Simulation summary

formula & symmetry & method & mean net atomic charge of Ba from Bader analysis [e] & mean net atomic charge of Au from Bader analysis [e] & mean net atomic charge of Se from Bader analysis [e] & mean net atomic charge of I from Bader analysis [e] \\
\hline
Ba6AuSe2I3 & C2/m & r2SCAN+rVV10 & 1.30 & -2.03 & -1.52 & -0.90 \\